DFT results

We ran DFT-r2SCAN on a neutral aluminum vacancy defect (VAl) in hexagonal Al7C3N3 (#186) (Wyckoff position 2b at (1/3, 2/3, 0.36), in the Al-rich limit) and found that its ΔEf without atomic relaxation is 4.07 eV.
We ran DFT-r2SCAN on ScCo3Si7 (R-3c) and found that its reflectance trough wavelength is 450 nm and its reflectivity at the dip wavelength is 48 %.
When a hafnium–oxygen divacancy (VHf–VO) in o-HfO2 (#29) is calculated with DFT-HSE06 (remark: v_Hf–v_O(-4) may not be converged; v_Hf–v_O(-6) may not be converged), the transition level (4-/6-) above Ev is 5.77 eV and the transition level (4-/6-) below Ec is 0.32 eV.
We ran DFT-r2SCAN on orthorhombic AmB2H8 (#43) and found that its electron DOS effective mass is 0.35 m_0, its effective conduction band density of states (300 K) is 5.3e+18 cm^-3, its E(next same-spin CB) − E(lowest CB) is 0.56 eV, its E_CBM(opposite spin) − E_CBM is 0.64 eV, its hole effective mass is 4.4 m_0 and its DOS effective mass m*_DOS (holes) is 2.5 m_0.
We ran r²SCAN+rVV10 on triclinic C13H20O6S (#2) and found that its electric field gradient Vzz at S is -2.83 ×10²¹ V/m², its ηQ(S) is 0.74, its magnitude of e²qQ/h at the S site is 4.76 MHz and its maximum sulfur nuclear quadrupole resonance (NQR) frequency is 2.59 MHz.
When a manganese atom occupying a scandium lattice site (MnSc) in trigonal ScY2N3 (#164) is calculated with r²SCAN with HSE06 band edges (remark: further charges may be stable), the donor level (+/0) above Ev is 0.84 eV.
When orthorhombic Cu5AuAg2 (#38) (at 10 GPa) is calculated with DFT-PBEsol, the mean density of states in a window of roughly ±0.2 eV centred on EF is 0.274 states/eV per atom.
We ran PBEsol+DMFT on trigonal Ni5Rh4Ru (#156) and found that its largest lasting magnetic moment of any d shell in the paramagnetic regime is 0.386 μ_B, its largest unscreened (instantaneous) d-shell local moment is 1.584 μ_B and its effective mass enhancement is 1.881.
We ran r²SCAN+U+rVV10 on rhombohedral In3MnNa3Cl8 (#166) and found that its electron DOS effective mass is 0.62 m_0, its effective conduction band density of states (300 K) is 1.2e+19 cm^-3, its E(next same-spin CB) − E(lowest CB) is 0.46 eV, its hole effective mass is 1.5 m_0, its DOS effective mass m*_DOS (holes) is 3.1 m_0 and its Nv at 300 K is 1.4e+20 cm^-3.
We ran r²SCAN+D3(BJ) on triclinic C6H10N4O (#2) (remark: doubtful) and found that its average electron effective mass is 3.37 m_0.
We ran DFT-r2SCAN on tetragonal BiAu2Y5 (#140) and found that its width of the energy range where the principal components of Re ε differ in sign is 0.00 eV and its absorptive part ε2 of the interband dielectric function averaged from 800 to 2500 nm is 33.
We ran r²SCAN+rVV10 and r²SCAN on Bi3InS6 (Cmc21) and found that its largest longitudinal piezoelectric stress constant is 2.57 C/m2, its hydrostatic d coefficient magnitude is 18.0 pC/N, its max. longitudinal piezo voltage constant g is 68.3 mV m/N, its largest electromechanical coupling k_t² is 7.6 %, its maximum thickness-shear electromechanical coupling coefficient k² is 34.4 % and its largest thin-film piezoelectric coefficient e31,f is 4.30 C/m2.
We ran DFT-r2SCAN on tetragonal AlCu2AgTe4 (#121) and found that its atomic volume is 27.7 A^3/atom.
When cubic Be13Zr (#226) is calculated with DFT-r2SCAN, the ε2 at 0.5 eV excluding the intraband (Drude) term is 81, the ε2 at 0.75 eV excluding the intraband (Drude) term is 40, the ε2 at 1 eV excluding the intraband (Drude) term is 13, the ε2 at 1.25 eV excluding the intraband (Drude) term is 9.6, the ε2 at 1.5 eV excluding the intraband (Drude) term is 12 and the ε2 at 2 eV excluding the intraband (Drude) term is 16.
We ran DFT-r2SCAN on cubic Ni4Mn3Mg (#229) and found that its shear modulus is 83 GPa and its Young modulus is 209 GPa.
When tetragonal Ga4Cu9Sr (#140) is calculated with DFT-r2SCAN, the 3d-projected electron count per Cu site in the occupied bands is 9.7, the band center ε_3d − EF of occupied Cu states is -3.17 eV, the 4s-projected electron count per Ga site in the occupied bands is 1.4, the band center ε_4s − EF of occupied Ga states is -6.65 eV, the 4p-projected electron count per Ga site in the occupied bands is 2.8 and the band center ε_4p − EF of occupied Ga states is -3.26 eV.